Crystal & Case & Functional & Core-level-to-VBM binding energy difference [eV] & Binding energy shift ΔEB [eV] & Core-level shift in the initial-state approximation [eV] & Final-state screening contribution to the chemical shift [eV] \\
\hline
wolframite-type InNbO4 & O 1s core electrons, reference: IrO2, in space group 136 & r²SCAN & 527.76 & -2.24 & -3.52 & 1.28 \\